First-principles data

We ran r2SCAN+SOC on Ta substituting for Ti in L12 TiPt3 [Pm-3m] (1 in 8) and found that its electronic density of states near the Fermi level (within about 0.4 eV) is 0.834 states/eV per atom.
When Nb3Mo13 [Amm2] is calculated with HSE06, the electronic density of states near the Fermi level (within about 0.4 eV) is 0.442 states/eV per atom.
We ran r2SCAN+D3(BJ)+SOC on Mg4Nb2Pd3Au3 [I4/mmm] and found that its electronic density of states near the Fermi level (within about 0.4 eV) is 0.487 states/eV per atom.
We ran TM on HfZr3Sb2P2 [P3m1] and found that its electronic density of states near the Fermi level (within about 0.4 eV) is 0.285 states/eV per atom.
When hafnium niobium chromium nitride (HfNbCrN3) [C2/c] is calculated with PBEsol, the electronic density of states near the Fermi level (within about 0.4 eV) is 0.499 states/eV per atom, the DOS spin polarization near EF is 15.58 %, the highest Γ-point phonon frequency of the simulation cell is 667.9 cm^-1, the largest atomic spin magnetic moment is 2.081 Bohr magnetons and the ΔE relative to the Imm2 configuration is -0.403 meV per atom.
We ran PBEsol+U on a Co substitutional on Ir in barium iridium oxide (Ba2Ir3O9) [I23] (1-in-6 replacement) and found that its electronic density of states near the Fermi level (within about 0.4 eV) is 0.623 states/eV per atom, its DOS spin polarization near EF is 10.52 %, its total spin moment per cell is 1.328 Bohr magnetons and its largest atomic spin magnetic moment is 2.787 Bohr magnetons.
When intermetallic Co3AlGa2 [P-3m1] is calculated with PBEsol, the electronic density of states near the Fermi level (within about 0.4 eV) is 0.587 states/eV per atom, the G_Hill is 91.09 GPa, the Hill Young's modulus EH is 237.2 GPa, the highest Γ-point phonon frequency of the simulation cell is 346.0 cm^-1, the enthalpy of mixing ΔH_mix from the Pm-3m end members CoAl and CoGa is -2.820 meV per atom and the VRH Poisson's ratio is 0.302.
When a W substitutional on Pu in plutonium germanide (PuGe3) [P4/mmm] (1-in-8 replacement) is calculated with PBEsol, the electronic density of states near the Fermi level (within about 0.4 eV) is 1.144 states/eV per atom, the DOS spin polarization near EF is 8.93 %, the total spin moment per cell is 4.719 Bohr magnetons and the largest atomic spin magnetic moment is 4.605 Bohr magnetons.
When a neutral missing In atom in intermetallic Mg7Au2In [I4/mmm] (supercell size: 50 atoms) is calculated with HSE06, the electronic density of states near the Fermi level (within about 0.4 eV) is 0.338 states/eV per atom.
We ran BEEF-vdW on Mg3RuRh2Sn3 [P-62m] and found that its electronic density of states near the Fermi level (within about 0.4 eV) is 0.495 states/eV per atom.
We ran r2SCAN on a W substitutional on Ta (site 2 of 3) in tantalum niobium nitride (Ta6NbN7) [Pm] (1-in-12 replacement) and found that its electronic density of states near the Fermi level (within about 0.4 eV) is 0.095 states/eV per atom.
We ran LDA on In3Bi6SbAs2 [C2/m] and found that its electronic density of states near the Fermi level (within about 0.4 eV) is 0.559 states/eV per atom.
We ran rev-vdW-DF2 on TaW3Se6Te2 [P-6m2] and found that its electronic density of states near the Fermi level (within about 0.4 eV) is 0.261 states/eV per atom.
We ran r2SCAN on intermetallic Mn6Fe3Co2Ni [Cm] (under biaxial strain of +1.5% in the (001) plane, other dimensions fixed) and found that its electronic density of states near the Fermi level (within about 0.4 eV) is 1.323 states/eV per atom, its E(ε) − E(0) is 9.827 meV per atom and its mean in-plane stress σ∥ (positive = tensile) is 9.799 GPa.
When Sc3TiN2 [P63/mmc] (at 6 GPa) is calculated with LAK, the electronic density of states near the Fermi level (within about 0.4 eV) is 0.575 states/eV per atom.
We ran HSE06 on Ru [Fm-3m] and found that its electronic density of states near the Fermi level (within about 0.4 eV) is 0.823 states/eV per atom.
We ran WC on Pt substituting for Ti in Ti2Ag [I4/mmm] (1 in 18) and found that its electronic density of states near the Fermi level (within about 0.4 eV) is 0.898 states/eV per atom.
We ran PBEsol on a Cl substitutional on O in cubic BaFeO3 (1-in-24 replacement) and found that its electronic density of states near the Fermi level (within about 0.4 eV) is 0.269 states/eV per atom, its DOS spin polarization near EF is -32.05 %, its total spin moment per cell is 29.25 Bohr magnetons and its largest atomic spin magnetic moment is 3.017 Bohr magnetons.
We ran r2SCAN+SOC on intermetallic TiMo5 [P-1] and found that its electronic density of states near the Fermi level (within about 0.4 eV) is 0.562 states/eV per atom.
When Mg substituting for Ag in AuAg2In [I4/mmm] (1 in 18) is calculated with PBEsol, the electronic density of states near the Fermi level (within about 0.4 eV) is 0.286 states/eV per atom.
When tungsten aluminum carbide (W8Al3C) [P422] is calculated with AM05, the electronic density of states near the Fermi level (within about 0.4 eV) is 0.631 states/eV per atom.
We ran optB88-vdW on Pt3STe3Se2 [R3] and found that its electronic density of states near the Fermi level (within about 0.4 eV) is 0.331 states/eV per atom, its G_Hill is 30.31 GPa, its Hill Young's modulus EH is 76.52 GPa, its elastic stiffness coefficient c11 is 152.4 GPa, its elastic stiffness coefficient c12 is 49.98 GPa and its elastic stiffness coefficient c13 is 33.37 GPa.
When BaMg2AgGa [I4mm] is calculated with BEEF-vdW, the electronic density of states near the Fermi level (within about 0.4 eV) is 0.652 states/eV per atom.
We ran r2SCAN+SOC on a neutral Au-on-Ti antisite in TiAu4Zn3 [P4/mmm] (32-atom cell) and found that its electronic density of states near the Fermi level (within about 0.4 eV) is 0.423 states/eV per atom.